Within GGA-PBE, HfTa (Cmmm, no. 65) is found to have a unit cell volume of 79.88 Å³ and a number of formula units Z of 2. Within rMS-RPBEl, PdNiCuIn (I-4m2, no. 119) is found to have a volume of the unit cell (8 atoms) of 113.4 Å³. Within r2SCAN+SOC, Ta2W4Mo (R-3m, no. 166) is found to have a volume of the unit cell (hexagonal axes) of 343.7 Å³ and a number of atoms in the cell of 21. Ba2SrPbPt2O6 (Cm, no. 8) was studied in SevenNet-l3i5 (machine-learned potential), where its unit cell volume (24 atoms) equals 413.8 Å³. Sc2SiSe (Cmcm) was studied in r2SCAN+SOC, where its conventional cell volume (Z = 4) equals 306.8 Å³. Within r2SCAN+rVV10, RbOsOCl4 (C2/m, no. 12) is found to have a unit cell volume of 321.0 Å³, a number of formula units Z of 2 and a volume per atom of 22.93 Å³. Within rev-vdW-DF2, WMoTe4 (Amm2, no. 38) is found to have a unit cell volume of 312.9 Å³ and a number of formula units Z of 2. Within SG4, In2HgTe2 (P21/m, no. 11) is found to have a unit cell volume of 292.6 Å³ and a number of formula units Z of 2.